According to r2SCAN, triclinic Pu2Li6O7 (space group P-1) has a cell volume of 182.6 Å³, a number of atoms in the cell of 15 and a volume per atom of 12.17 Å³.

At the r2SCAN+rVV10 level, trigonal PuMg2Cs3Br9 (space group P-3m1) shows a cell volume of 502.4 Å³ and a number of formula units Z of 1.

According to HSE06, orthorhombic Nb6NaO15F (space group Amm2) has a cell volume (Z = 2) of 587.0 Å³ and a volume per atom of 12.76 Å³.

At the PBEsol level, Sb (space group P63/mmc) shows a cell volume (2 atoms) of 52.28 Å³.

At the r2SCAN+rVV10 level, monoclinic Np2NaCs3Te6 (space group C2/m) shows a cell volume of 962.6 Å³ and a number of formula units Z of 2.

According to WC, tetragonal ZnZr2Mg (space group P4mm) has a cell volume of 79.50 Å³ and a number of formula units Z of 1.

At the PET-OMat-S (machine-learned potential) level, trigonal AlGaSb2 (space group P3m1) shows a cell volume of 120.6 Å³, a number of formula units Z of 1 and a volume per atom of 30.15 Å³.

According to r2SCAN, tetragonal Rh2Mg2As (space group P4/mbm) has a cell volume (Z = 2) of 165.8 Å³ and a volume per atom of 16.58 Å³.

According to PBEsol, tetragonal Pd3NiIr4Si4 (space group I-42m) has a cell volume of 326.1 Å³ and a number of atoms in the cell of 24.

According to GFN1-xTB (tight binding), trigonal ordered Ga0.75Al0.25P (space group P3m1) has a cell volume (8 atoms) of 177.9 Å³ and a volume per atom of 22.23 Å³.

According to SevenNet-l3i5 (machine-learned potential), orthorhombic Hf2GeO6 (space group Immm) has a cell volume of 188.2 Å³ and a number of atoms in the cell of 18.

According to PET-MAD-S 1.6+D3(BJ) (machine-learned potential), rhombohedral Sc2MgTe4 (space group R-3m) has a cell volume (hexagonal axes, Z = 3) of 604.5 Å³.

At the PET-MAD-S 1.6 (machine-learned potential) level, Rb4ZnSb2 (space group R-3m) shows a cell volume (hexagonal axes) of 998.4 Å³, a number of formula units Z of 3 and a volume per atom of 47.54 Å³.

At the r2SCAN+rVV10 level, tetragonal YBa2O3 (space group I4mm) shows a cell volume (Z = 2) of 261.4 Å³.

At the PET-OMat-S (machine-learned potential) level, chalcopyrite InCuS2 shows a cell volume (Z = 4) of 347.6 Å³ and a volume per atom of 21.72 Å³.

At the r2SCAN+D3(BJ) level, Janus SnSSe (space group P3m1) shows a cell volume (3 atoms) of 73.64 Å³.